Computed values

Compound  Symmetry  System  Theory  Remark  Result  experiment
Hf2Ta2Al3  P6/mmm  -  r2SCAN  -  G 103 GPa; Young's modulus 252 GPa  -
PtSnS4  C2/m  -  r2SCAN+rVV10  -  ratio of bulk to shear moduli (K/G) 1.54; P-wave velocity VP 3.80 km s⁻¹; shear-wave speed cs 2.24 km s⁻¹; average sound speed v_avg 2.48 km s⁻¹; θD 268 K; glass limit of κ_lat 0.61 W/(m K)  -
Hf5Si3  P63/mcm  T/K = 300  r2SCAN  -  median mean free path of heat carriers 130 nm; median vg (heat carriers) 2.6 km s⁻¹; median lifetime of the phonons responsible for heat conduction 58 ps  -
P6/mmm MgB2(10-11) on Fd-3m TiW(100) [bcc (100)]  -  -  r2SCAN+rVV10  -  work of separation 3.68 J/m2; minimum interfacial distance 2.22 Å; ΔΦ (MgB2 relative to TiW) -0.26 eV  -
Ca2MgRu2  Immm  -  r2SCAN  -  ρ × λ (worst axis) 56.6 ×10⁻¹⁶ Ω m²  -
AuBiNa2Cl6  P1  -  r2SCAN shifted to the HSE06 gap with spin–orbit coupling  -  n (λ = 589 nm, E at 20° to c) 1.95; n(589 nm) at 63° from the b axis 1.99; n (λ = 589 nm, E at 27° to a) 2.07  -
ScY4Se4  I4/m  -  r2SCAN  -  principal component of the electric field gradient at the yttrium site -0.35 ×10²¹ V/m²; yttrium electric field gradient (EFG) asymmetry parameter 0.91; principal component of the electric field gradient at the scandium site -0.68 ×10²¹ V/m²; scandium electric field gradient (EFG) asymmetry parameter 0.25; unsigned quadrupole coupling constant (QCC) of Sc 3.62 MHz; highest zero-field quadrupole resonance frequency of the Sc nuclei 0.771 MHz  -
CrCoPt2  P4/mmm  neutral Co vacancy, 32-atom cell, from the pure elements  r2SCAN  doubtful: the cell may not be fully relaxed  formation enthalpy 0.72 eV  -
CdMgSe2  R3m  -  r2SCAN  -  V/N 27.6 Å³/atom  -
In4NPAs2  R3m  ε_[1-100] = +1%, uniaxial  HISS  -  V/N 23.9 Å³/atom  -
Ga3Zn2N4  Pbam  -  HSE06  -  calculated smallest valence-to-conduction band separation at the same k-point 1.56 eV  -
Ba3Ir2Zn  P21/c  -  r2SCAN  -  V/N 31.4 Å³/atom  -
AuPd2Mo  R3m  -  r2SCAN  -  unscreened plasma frequency 5.99 eV; Fermi velocity vF (rms) 5.39 ×10⁵ m/s; interconnect figure of merit ρλ 9.03 ×10⁻¹⁶ Ω m²; lowest plasma frequency ωp 4.64 eV; largest principal plasma frequency 6.57 eV; best-axis ρλ 7.48 ×10⁻¹⁶ Ω m²  -
CuBa2B2O6  R-3m  -  SOGGA  -  net magnetic moment μ 0.09 μ_B/atom  -
Cd2HgS3  Cc  -  r2SCAN+rVV10  -  per cent change in a-axis length for a unit-cell volume change of 1 per cent 0.33; percent change in lattice parameter b per 1% change in volume 0.34; percent change in lattice parameter c per 1% change in volume 0.33  -
Sn3Fe2Mn  Cmmm  -  r2SCAN  -  phonon cutoff frequency 270 1/cm; centroid of the phonon DOS 158 1/cm; equivalent Debye temperature for the first phonon frequency moment 304 K; largest frequency gap in the phonon band structure 0 1/cm; zero-point vibrational energy 29.5 meV atom⁻¹; specific heat capacity at constant volume cV (T = 298 K) 0.271 kJ/(kg K)  -
Cd2MgSSe2  Cmc21  -  PBEsol  -  cell length a 12.63 Å; b lattice parameter 7.272 Å; cell parameter along the c axis 6.842 Å; crystal density 4.641 g cm⁻³; average nearest-neighbor distance ⟨dNN⟩ 2.515 Å  -
ReRb2Br4F2  C2/m  -  r2SCAN+rVV10  -  mh at 12° to [100] 3.1 m0; hole effective mass along [010] 7.1 m0; hole effective mass at 12° from the normal to the ab plane 9.9 m0  -
γ-trigermanium tetranitride  -  -  r2SCAN  -  ΔHf -0.06 eV per atom  Ge3N4 (phase not stated): formation enthalpy = -68.2 kJ/mol (298 K)
PbSrBaO4  Cmcm  -  r2SCAN  -  Ba 5p orbital occupancy per atom 5.9; barium 5p band centre (filled states only, valence band top at zero) -10.50 eV; Pb 6s orbital occupancy per atom 0.9; lead 6s band centre (filled states only, valence band top at zero) -6.72 eV; Pb 6p orbital occupancy per atom 0.9; lead 6p band centre (filled states only, valence band top at zero) -3.05 eV  -
manganous sulfide  I-4m2  -  r2SCAN+SOC  -  average electron effective mass 1.70 m0  -
SbAs2  C2/m  -  r2SCAN+rVV10  -  Sb 5s orbital occupancy per atom 1.8; centroid of the occupied Sb 5s PDOS (EF = 0) -9.47 eV; Sb 5p orbital occupancy per atom 3.1; centroid of the occupied Sb 5p PDOS (EF = 0) -3.70 eV; As 4s orbital occupancy per atom 1.8; centroid of the occupied As 4s PDOS (EF = 0) -11.20 eV  -
Sn4IrLi  I4/mcm  hole carriers  r2SCAN with spin–orbit coupling  The undoped crystal's own electrons and holes change the coefficient by 10 μV/K or more up to 10²¹ per cm³ at 300 K, up to 10²¹ at 600 K and up to 10²¹ at 900 K, and the second set's often at heavier doping and lower temperature too. Those values, of which some even have their sign reversed, hang on the overlap, and on giving electrons and holes the same relaxation time. HSE06 gives these bands no gap  900 K Seebeck coefficient when doped to 1e+18 carriers per cubic centimeter -14 uV/K; 900 K Seebeck coefficient when doped to 1e+19 carriers per cubic centimeter -13 uV/K; 900 K Seebeck coefficient when doped to 1e+20 carriers per cubic centimeter -10 uV/K; 900 K Seebeck coefficient when doped to 1e+21 carriers per cubic centimeter 23 uV/K  -
PdNi4Ti  F-43m  -  r2SCAN  -  calculated band gap 0.00 eV  -
Er3NdS6  P21/m  nitrogen on the sulfur site (N_S), Wyckoff position 2e at (0.39, 0.25, 0.56)  HSE06  further charges may be stable; 4f levels left out  (0/-) CTL above the VBM 0.06 eV; (0/-) CTL below the CBM 1.74 eV  -
Zn3Hg2Se4Te  R3m  at 4 gigapascals  HSE06  -  calculated band gap 0.76 eV  -
Co2UGe2  I4/mmm  -  r2SCAN  -  U-projected spin moment magnitude from a calculation with spin-orbit coupling 2.09 μB; Co-projected spin moment magnitude from a calculation with spin-orbit coupling 1.24 μB; net spin moment with SOC 0.01 μB per formula unit  -
Al2Pd3Ti4  C2/m  -  r2SCAN  -  unscreened plasma frequency 2.34 eV; Fermi velocity vF (rms) 2.34 ×10⁵ m/s; interconnect figure of merit ρλ 22.4 ×10⁻¹⁶ Ω m²; lowest plasma frequency ωp 2.02 eV; largest principal plasma frequency 2.70 eV; best-axis ρλ 17.3 ×10⁻¹⁶ Ω m²  -
Pt4BaAs6  C2/c  (001) surface plane, a half layer of BaPt2 termination above As, from the bulk band edges  r2SCAN  -  surface electron affinity χ 3.48 eV  -
FeNiRbF6  P312  -  r2SCAN+U shifted to the HSE06 gap  -  energy at which direct absorption first reaches 1 per micrometre 4.82 eV; calculated absorption onset energy minus bandgap 0.44 eV; energy at which direct absorption first reaches 10 per micrometre 4.93 eV; coefficient of direct absorption for 589 nm light 0.00 per μm; maximum theoretical PV efficiency for a 0.5-micrometer-thick absorber (direct absorption only) 0.0 %  -
PdMn2F6  Cm  -  r2SCANh  -  calculated smallest valence-to-conduction band separation at the same k-point 2.25 eV; crystal density 4.56 g cm⁻³; formation energy ΔEcp relative to the most competing phases 71 meV atom⁻¹  -
Ga6V5Ta5  Pm  -  r2SCAN  -  minimum V–V interatomic distance 2.48 Å; shortest V–Ga bond length 2.57 Å; shortest Ta–Ga bond length 2.63 Å  -